According to r2SCAN+rVV10, PbSnS<sub>2</sub> [Cm] has a largest normal-mode wavenumber at the simulation cell's Brillouin-zone center of 246.2 1/cm.
According to PET-OMat-S (machine-learned potential), PbGeSn2S3Se [Pm] has a largest normal-mode wavenumber at the simulation cell's Brillouin-zone center of 228.6 1/cm and an enthalpy of mixing ΔH<sub>mix</sub> from the Pm end members Pb<sub>2</sub>Sn<sub>2</sub>S<sub>3</sub>Se and Ge<sub>2</sub>Sn<sub>2</sub>S<sub>3</sub>Se of 12.78 meV atom⁻¹.